Calculations on Nb₇B₆C₃ [Cmmm, No. 65] with DFT (r2SCAN) yield a magnetic moment of 0.00 μB/formula unit.
With DFT (r2SCAN), we obtain for Lu₂CoB₆ [Pbam, No. 55] a total magnetic moment per formula unit of 1.25 μB.
Calculations on CsBa₁₄GdNi₁₆O₃₂ [Pm, No. 6] with r²SCAN+U (remark: the magnetic order is undecided) yield a magnetic moment of 5.00 μB per formula unit.
With hybrid DFT (HSE06), we obtain for TlAlS₂ [C2/m, No. 12] a magnetic moment of 0.00 μB/formula unit.